DFT results

We ran r²SCAN+SOC on In2SeS2 [#109] and found that its energy separation of the spin-split valence bands is 0.00 meV, its spin splitting of the conduction band is 2 meV and its conduction band spin splitting parameter αc is 0.14 eV Å.
We ran r²SCAN+SOC on CsK2AlF6 [P21/c] and found that its energy separation of the spin-split valence bands is 0.00 meV, its valence-band spin-splitting coefficient α is 0.00 eV Å, its spin splitting of the conduction band is 0.00 meV and its conduction band spin splitting parameter αc is 0.00 eV Å.